{"formula": "tetragonal silver indium selenide", "xc": "HSE", "theoretical bandgap [eV]": 0.98, "experimental value": "band gap = 1.23 eV (approximate)"}
{"formula": "LaCu2InO4", "sg": "P-3m1, trigonal", "xc": "HSE", "theoretical bandgap [eV]": 1.60}
{"formula": "half-Heusler YNiSb", "case": "-1.6% biaxial strain in the (001) plane", "xc": "SCAN", "theoretical bandgap [eV]": 0.39}
{"formula": "WS2 (tungsten disulfide)", "sg": "P-62c, hexagonal", "xc": "DD-r2SCANH with spin-orbit coupling", "theoretical bandgap [eV]": 1.78, "experimental value": "WS2 (layered hexagonal): band gap = 1.35 eV (indirect, bulk)"}
{"formula": "TaPd5Ag2", "sg": "Fmmm, orthorhombic", "xc": "r2SCAN+SOC", "theoretical bandgap [eV]": 0.00}
{"formula": "rutile tin dioxide", "case": "-1% uniaxial strain along [001]", "xc": "DD-RSH-CAM", "theoretical bandgap [eV]": 4.08, "experimental value": "unstrained SnO2 (tetragonal, P42/mnm): band gap = 3.6 eV"}
{"formula": "AgInxGa1−xSe2 (x = 0.75)", "sg": "I-42d, tetragonal", "case": "disordered solid solution", "xc": "HSE", "theoretical bandgap [eV]": 1.03}
{"formula": "Mn2IrCo2PtAl2", "sg": "Imma, orthorhombic", "xc": "r²SCAN", "theoretical bandgap [eV]": 0.00}
{"formula": "Ba4YCo3O12", "sg": "C2/m, monoclinic", "xc": "r²SCAN", "theoretical bandgap [eV]": 0.00}
{"formula": "MnCo2In", "sg": "Fm-3m", "xc": "HSE", "theoretical bandgap [eV]": 0.00}
{"formula": "CaVO3", "sg": "P-1, triclinic", "xc": "GW (G0W0 from HSE06)", "theoretical bandgap [eV]": 1.48}
{"formula": "PtPd2Li", "sg": "P4/mmm, tetragonal", "xc": "r2SCAN-L", "theoretical bandgap [eV]": 0.00}